Simulation summary

Li2PuO4 in Pnma
functional: r²SCAN shifted to the HSE06 gap
theoretical E_onset − Eg: 0.34 eV
direct absorption edge (α = 10 μm⁻¹): 2.59 eV
absorption coefficient at 589 nm from direct transitions: 0.00 per μm
ideal solar cell efficiency for a 0.5 μm thick absorber with direct absorption only: 9.9 %